Formula, Symmetry, Method, Result
La₂BC(20-1), C2/m, r2SCAN meta-GGA, surface energy 0.5 J/m²
Np₂I₈Br, P1, r2SCAN+rVV10, cohesive energy 3.06 eV/atom; density 5.80 g/cm³; formation energy with spin-orbit coupling -0.960 eV/atom
Ca₄O₄BrCl₃, Cm, MACE-MPA-0+D3(BJ) (machine-learned potential), energy of formation -2.4 eV per atom
Zr3MoN6, Cmc21, r2SCAN meta-GGA, density 6.06 g/cm³; energy above competing phases 19 meV/atom; cohesive energy 6.52 eV/atom
C₉H₁₂Cl₂NO₄P, P-1, r2SCAN+SOC, valence spin splitting 0.00 meV; valence spin splitting coefficient α 0.00 eV Å; conduction spin splitting 0.00 meV; conduction spin splitting coefficient α 0.00 eV Å
Nb₃Mo₂WB₆, C2, HISS, calculated band gap 0.0 eV
Cu₂Al₂SeS₃, C2, r2SCAN meta-GGA, elastic constant (C46) -0.3 GPa
Sr₂Ir₃PdSb₄, P-4m2, r2SCAN meta-GGA, permittivity at 633 nm (ε1) -4.4; permittivity at 633 nm (ε2) 8.2